Calculated properties

Zn7Ni8VO16 [#166] was studied in r2SCAN+U, where its density equals 6.75 g/cm³ and its signed distance to the hull of all other phases (positive above) equals 92 meV per atom. H4CrNBr3 [P63] was studied in r²SCAN, where its density equals 3.347 g/cm³, its mean nearest-neighbour distance equals 1.679 angstrom, its a-axis length equals 7.432 angstrom, its c lattice constant equals 6.426 angstrom and its Cr-site bond length averaged over the 6 nearest neighbours equals 2.652 angstrom. YHf3N3 [#160] was studied in r²SCAN, where its density equals 11.29 g/cm³, its signed distance to the hull of all other phases (positive above) equals 9 meV per atom, its cohesive energy equals 7.07 eV per atom and its density of states at the Fermi energy equals 0.29 per eV per atom. Within r2SCAN+rVV10, Ge0.35Se0.35As0.3 glass (remark: a learned potential made the glass) is found to have a density of 4.696 g/cm³, a Young modulus of 30.543 GPa, a mean coordination number ⟨r⟩ of 2.993, an average bond distance of 2.450 angstrom and a formation energy of -0.049 eV per atom. Sc2ZrFe3Ge3 [#62] was studied in GGA-PBEsol, where its density equals 6.98 g/cm³, its signed distance to the hull of all other phases (positive above) equals 2 meV per atom and its density of states at the Fermi energy equals 0.69 per eV per atom. Experimentally, CaCl2 (Pnnm) has a density of 2.15 g/cm³ (hydrophilite) and a cohesive energy of 290.8 kcal/mol, or 4.203 eV per atom (standard atomization enthalpy). Within r²SCAN, orthorhombic CaCl2 [#58] is found to have a density of 2.19 g/cm³, a signed distance to the hull of all other phases (positive above) of -252 meV per atom and a cohesive energy of 4.30 eV per atom. Within r²SCAN, SrW5Si3 [#51] is found to have a density of 11.28 g/cm³, a signed distance to the hull of all other phases (positive above) of 57 meV per atom, a cohesive energy of 6.35 eV per atom and a density of states at the Fermi energy of 0.34 per eV per atom. Fe5Al [#65] was studied in r²SCAN, where its density equals 7.02 g/cm³. Within r²SCAN, Mg3CdS3Se [#8] is found to have a density of 3.091 g/cm³, a mean nearest-neighbour distance of 2.476 angstrom, an a-axis length of 15.03 angstrom, a unit cell dimension b of 4.111 angstrom, a c lattice constant of 7.096 angstrom and a conventional-cell β of 118.0 deg. Within r²SCAN, hollandite-type KCr4O8 is found to have a density of 4.47 g/cm³, a signed distance to the hull of all other phases (positive above) of -2 meV per atom, a cohesive energy of 5.16 eV per atom and a density of states at the Fermi energy of 0.24 per eV per atom. FePd3Pt5 [#44] (AFM stacking of FM (001) layers) was studied in r²SCAN, where its density equals 16.78 g/cm³ and its mean nearest-neighbour distance equals 2.713 angstrom. Within r²SCAN, Ti2HgN [#194] is found to have a density of 9.10 g/cm³, a signed distance to the hull of all other phases (positive above) of -34 meV per atom, a cohesive energy of 4.79 eV per atom and a density of states at the Fermi energy of 0.46 per eV per atom. Within r²SCAN, Sr4Be2Al6O3(BO3)8 [#155] is found to have a density of 2.62 g/cm³, a signed distance to the hull of all other phases (positive above) of 53 meV per atom and a cohesive energy of 6.47 eV per atom. Y8Zr4Co5Al [#71] was studied in r²SCAN, where its density equals 5.66 g/cm³, its signed distance to the hull of all other phases (positive above) equals 84 meV per atom, its cohesive energy equals 4.74 eV per atom and its density of states at the Fermi energy equals 0.74 per eV per atom. Cu2FeGaO4 [#10] was studied in r²SCAN, where its density equals 5.91 g/cm³, its signed distance to the hull of all other phases (positive above) equals 25 meV per atom and its cohesive energy equals 4.69 eV per atom. Sr8As2P3 [#65] was studied in r2SCAN+rVV10, where its density equals 3.82 g/cm³. Within r²SCAN, TiGeO4 [#51] ((2+2) SL) is found to have a density of 4.645 g/cm³, a mean nearest-neighbour distance of 1.897 angstrom, an a-axis length of 3.743 angstrom, a unit cell dimension b of 3.704 angstrom, a c lattice constant of 9.516 angstrom and an average distance from Ti to its 6 nearest neighbors of 1.950 angstrom. Within r²SCAN, wurtsalt ZnZrN2 [#156] is found to have a density of 6.24 g/cm³ and a cohesive energy of 5.31 eV per atom. TiRuNiAl [#99] was studied in r²SCAN, where its density equals 7.320 g/cm³, its mean nearest-neighbour distance equals 2.567 angstrom, its a-axis length equals 3.049 angstrom, its c lattice constant equals 5.724 angstrom and its Ti-site bond length averaged over the 14 nearest neighbours equals 2.761 angstrom. AcIr2 [#227] was studied in r²SCAN, where its density equals 16.87 g/cm³, its signed distance to the hull of all other phases (positive above) equals -90 meV per atom, its cohesive energy equals 6.54 eV per atom and its density of states at the Fermi energy equals 0.32 per eV per atom. Within r²SCAN, Ir4Co5Ni [#123] is found to have a density of 14.77 g/cm³, a mean nearest-neighbour distance of 2.577 angstrom, an a-axis length of 2.658 angstrom, a c lattice constant of 17.85 angstrom and a Co-site bond length averaged over the 12 nearest neighbours of 2.615 angstrom. Ba2CoNi4Ge4 [#12] was studied in r²SCAN, where its density equals 6.70 g/cm³, its signed distance to the hull of all other phases (positive above) equals 41 meV per atom, its cohesive energy equals 4.32 eV per atom and its density of states at the Fermi energy equals 0.54 per eV per atom. Within r2SCAN+rVV10, silicon magnesium oxynitride glass (Si0.6Mg0.4O0.625N0.65) (remark: a learned potential made the glass) is found to have a density of 2.93 g/cm³. Within r²SCAN, URuGa [#189] is found to have a density of 12.4 g/cm³. BaHfSeS2 [#62] was studied in r²SCAN, where its density equals 6.03 g/cm³, its signed distance to the hull of all other phases (positive above) equals 23 meV per atom and its cohesive energy equals 5.44 eV per atom. Within r2SCAN+rVV10, orthorhombic Ta2NiSe5 is found to have a density of 7.65 g/cm³. Within r2SCAN+rVV10, Cu2CdGeTeSe3 [#8] is found to have a density of 5.84 g/cm³, a signed distance to the hull of all other phases (positive above) of 18 meV per atom and a cohesive energy of 3.36 eV per atom. Within r²SCAN, InGaPBi [#17] is found to have a density of 6.182 g/cm³, a mean nearest-neighbour distance of 2.559 angstrom, an a-axis length of 6.115 angstrom, a unit cell dimension b of 6.155 angstrom, a c lattice constant of 6.059 angstrom and a Bi-site bond length averaged over the 4 nearest neighbours of 2.770 angstrom. Within r2SCAN+rVV10, Sn0.77Zn0.13Mg0.1O1.77 glass (remark: a learned potential made the glass) is found to have a density of 6.210 g/cm³, a Young modulus of 116.211 GPa, a mean number of nearest neighbours around a cation of 5.601, an average bond distance of 2.057 angstrom and a formation energy of -1.810 eV per atom. Within r2SCAN+rVV10, Ag2MgSbSe4 [#82] is found to have a density of 5.08 g/cm³. MgIrAs2Se6 [#4] was studied in r2SCAN+rVV10, where its density equals 6.03 g/cm³, its signed distance to the hull of all other phases (positive above) equals 80 meV per atom and its cohesive energy equals 3.62 eV per atom. Within r²SCAN, NaAl7ON7H [#12] is found to have a density of 3.05 g/cm³, a signed distance to the hull of all other phases (positive above) of 48 meV per atom and a cohesive energy of 5.40 eV per atom.